Crystal; Symmetry; System; Theory; Theoretical energy gap [eV]
Cu2OSe; I-42d, no. 122; -; PBEsol+DMFT; 0.0
ordered AgTe0.5S0.5; P1, no. 1; -; r²SCAN; 0.5
cesium potassium iridium fluoride Cs2KIrF6; Fm-3m, no. 225; (110) facet, 6.4 Å slab; HISS; 4.3
half-Heusler TaRhSn; -; +4.5% biaxial strain in (001), no Poisson relaxation; HSE06; 1.3
lithium magnesium chromium fluoride LiMgCrF6; P-31c, no. 163; -; r2SCAN+U; 4.2
potassium indium iodide K3In2I5; C2/m, no. 12; in the Tl3In2I5 lattice; r²SCAN; 2.7
Ti4Ir3; -; (10-10) film, about 13 Å thick, with Hf for the outermost Ti; HSE06; 0.0
potassium lithium neptunium iodide KLi2NpI6; R3, no. 146; -; HSE06; 3.6